Computed values

orthorhombic Cs$_2$AgGeCl$_5$ (space group No. 46) by DD-r2SCANH with spin-orbit coupling → lowest direct band-to-band transition energy minus band gap in DD-r2SCANH 0.09 eV
demicheleite-(Cl) (bismuth sulfide chloride) by DD-r2SCANH with spin-orbit coupling → lowest direct band-to-band transition energy minus band gap in DD-r2SCANH 0.09 eV
tetragonal magnesium indium telluride (MgIn$_2$Te$_4$) (space group No. 82) by DD-r2SCANH with spin-orbit coupling → lowest direct band-to-band transition energy minus band gap in DD-r2SCANH 0.00 eV
orthorhombic LiSbS$_2$ (space group No. 43) by DD-r2SCANH with spin-orbit coupling → lowest direct band-to-band transition energy minus band gap in DD-r2SCANH 0.13 eV